Calculated properties

Q: What does r²SCAN+rVV10 with HSE06 band edges give for the interface between Zn(0001) and rhombohedral trifluoride-type AlF3(01−12)?
A: The electron barrier is 1.63 eV.

Q: What does r²SCAN+rVV10 with HSE06 band edges give for triclinic HfZrO4(101) [baddeleyite (-101)] contacted by HoS(100) (remark: this method failed a lab check: a barrier's change between two metals on one substrate; 4f levels left out)?
A: The electron barrier is 0.435 eV and the hole barrier is 4.93 eV.

Q: What does r²SCAN+rVV10 with HSE06 band edges give for GaAs(100) contacted by Sr2Nb5O9(001), coincidence cell 2 (remark: this method failed a lab check: a barrier's change between two metals on one substrate)?
A: The electron barrier is 0.612 eV and the hole barrier is 0.694 eV.

Q: What does r²SCAN+rVV10 with HSE06 band edges give for ZnV2O6(001) contacted by NiAl(110) (remark: this method failed a lab check: a barrier's change between two metals on one substrate)?
A: The electron barrier is 0.55 eV and the hole barrier is 3.03 eV.